Ba3Pt8Zn (space group #160)
functional: r2SCAN
E_hull: 86 meV per atom
cohesive energy of the solid: 5.11 eV atom⁻¹
density of states at the Fermi energy: 0.35 per eV per atom
Sommerfeld constant without mass enhancement: 9.8 mJ/(mol K²)
ρ: 13.9 g/cm3
formation energy with SOC: -0.644 eV atom⁻¹

Ca3Co2O6 (space group #167)
functional: r2SCAN, harmonic
ratio of the frequencies just above and just below the lowest phonon gap in r2SCAN (1 for a gapless spectrum): 1.08
r2SCAN ZPE: 61.8 meV per atom
vibrational entropy S_vib at 298 K (r2SCAN): 210 J/(mol K)
harmonic ρc_v(298 K) from r2SCAN: 2.96 MJ/(m³·K)

As2Cs2Ga2O (space group #12)
functional: r2SCAN+rVV10
CV,m at 50 K: 68.6 J/(mol K)
CV,m at 100 K: 119.7 J/(mol K)
CV,m at 200 K: 152.6 J/(mol K)
CV,m at 298 K: 163.1 J/(mol K)
CV,m at 600 K: 171.5 J/(mol K)
CV,m at 1000 K: 173.6 J/(mol K)

Ca4In5Sn2 (space group P2/m)
functional: r2SCAN
E_hull: 146 meV per atom
cohesive energy of the solid: 2.91 eV atom⁻¹
density of states at the Fermi energy: 0.50 per eV per atom
Sommerfeld constant without mass enhancement: 13.0 mJ/(mol K²)
ρ: 5.37 g/cm3
formation energy with SOC: -0.473 eV atom⁻¹